First-principles data

crystal  space group  theory  remark  result
Li4Co3MnO8  P-1  r²SCAN+U  -  magnetic moment 0.00 μB per formula unit
CuGaTeSe  Pmm2  r2SCAN  -  net moment 0.00 μB/formula unit
MnFeGaAs  P2₁  LDA  another spin order may be lower  magnetic moment 3.12 μB/formula unit
Li3Pt4Ge  Im-3m  r2SCAN  -  magnetic moment per formula unit 0.00 μB